{"compound": "antiperovskite tetracobalt nitride", "method": "r²SCAN", "Raman scattering efficiency of the most intense mode [×10⁻⁹ per cm per sr]": 0, "total Raman scattering efficiency [×10⁻⁹ per cm per sr]": 0}
{"compound": "ordered W0.875Mo0.125", "space_group": "Im-3m, no. 229", "method": "r²SCAN", "Raman scattering efficiency of the most intense mode [×10⁻⁹ per cm per sr]": 0, "total Raman scattering efficiency [×10⁻⁹ per cm per sr]": 0}